First-principles data

r²SCAN gives HfZrTiNi2Pd2As4 (Pm, #6) an elastic modulus c46 of -0.9 GPa.

r²SCAN+rVV10 gives SrSb (P63/mmc) an elastic modulus c11 of 63.3 GPa, an elastic modulus c12 of 32.8 GPa, an elastic modulus c13 of 17.5 GPa, an elastic modulus c33 of 75.0 GPa and an elastic modulus c44 of 25.2 GPa.

r²SCAN predicts that intermetallic Ca3Zn4Al7 (C2/m, #12) has an elastic modulus c11 of 133 GPa, an elastic modulus c12 of 25.7 GPa, an elastic modulus c13 of 27.2 GPa, an elastic modulus c22 of 133 GPa, an elastic modulus c23 of 45.6 GPa and an elastic modulus c33 of 129 GPa.

r²SCAN predicts that the silver manganese chromium selenide Ag2MnCr2Se6 (C2/m, #12) has an elastic modulus c46 of 1.2 GPa.

r²SCAN gives the yttrium germanide YGe2 (Cm, #8) an elastic modulus c44 of 39.4 GPa, an elastic modulus c55 of 28.2 GPa, an elastic modulus c66 of 69.6 GPa, an elastic modulus c15 of -1.8 GPa, an elastic modulus c25 of 2.6 GPa and an elastic modulus c35 of 2.5 GPa.

r²SCAN+U predicts that Tutton's salt Rb2Ni(SO4)2·6H2O has an elastic modulus c46 of 0.1 GPa.

r²SCAN+U predicts that SmFeGe2O7 (P21/c, #14) has an elastic modulus c46 of -2.6 GPa.

r²SCAN predicts that intermetallic TiPd6Cu (P4/mmm, #123) has an elastic modulus c11 of 283 GPa, an elastic modulus c12 of 106 GPa, an elastic modulus c13 of 166 GPa, an elastic modulus c33 of 234 GPa, an elastic modulus c44 of 100 GPa and an elastic modulus c66 of 34.5 GPa.

r²SCAN predicts that alpha-AgVO3 (C2/c) has an elastic modulus c44 of 8.0 GPa, an elastic modulus c55 of 11.8 GPa, an elastic modulus c66 of 11.7 GPa, an elastic modulus c15 of 4.8 GPa, an elastic modulus c25 of 4.1 GPa and an elastic modulus c35 of 10.1 GPa.

r²SCAN gives the gold iridium sulfide AuIrS4 (P2/m, #10) an elastic modulus c11 of 111 GPa, an elastic modulus c12 of 54.7 GPa, an elastic modulus c13 of 12.9 GPa, an elastic modulus c22 of 220 GPa, an elastic modulus c23 of 40.4 GPa and an elastic modulus c33 of 129 GPa.

r²SCAN predicts that YGeSb (Cmcm, #63) has an elastic modulus c44 of 47.6 GPa, an elastic modulus c55 of 64.7 GPa and an elastic modulus c66 of 39.7 GPa.

r²SCAN predicts that ordered Sr0.5Ca1.5Sn (Pmc21, #26) has an elastic modulus c44 of 19.3 GPa, an elastic modulus c55 of 27.7 GPa and an elastic modulus c66 of 21.4 GPa.